Q: What does revPBE+D3 give for monoclinic HfO2 (space group P21/c)?
A: The E_form is -3.4 eV per atom.
In the lab, HfO2 (P21/c) shows a formation enthalpy of -1140 kJ/mol (monoclinic, 298 K).

Task: estimate the r²SCAN+rVV10 with HSE06 band edges result for Sn_i in tin(II) oxide (SnO) (space group #31) (remark: further charges may be stable).
Answer: zero-phonon line (ZPL) for hole capture at q = +1 1.07 eV, d_FC (hole capture, initial charge state +1) 0.20 eV, mean phonon energy of the q → q + 1 hole-capture transition with q = +1 39 meV, classical hole capture barrier from the configuration coordinate diagram (initial charge +1) 0.92 eV, vertical emission energy for radiative hole capture by the +1 state 0.87 eV and emission bandwidth at 300 K for hole capture by a center of charge +1 0.26 eV

Q: What does PBEsol give for BeCdGeS3O (space group #1) (remark: without LO-TO splitting)?
A: The maximum zone-center phonon frequency (no LO-TO splitting) is 793 1/cm.

Task: estimate the r2SCAN result for the (102) face of ThMnSiN (space group #129).
Answer: specific surface energy 1.1 J m⁻²

Q: What does r2SCAN give for Cd2AuPuO6 (space group #12)?
A: The mean atomic volume is 15 Å3/atom.

Q: What does HSE06 give for BaCaRuInO6 (space group F-43m) (on the lattice of BaCaRuAlO6)?
A: The magnetic moment is 0.3 μ_B/atom.

Q: What does r²SCAN-L give for CrRu2Zn (space group #123) (remark: doubtful: it includes the strain energy of another functional's geometry)?
A: The E_form is 0.0 eV per atom.

Q: What does r²SCAN+U+rVV10 give for dichromium pentoxide (Cr2O5) (space group #63)?
A: The mean atomic volume is 14 Å3/atom.